Computed values

When monoclinic CuO (copper oxide) [C2/c] is calculated with HSE06, the computed band gap Eg is 2.76 eV.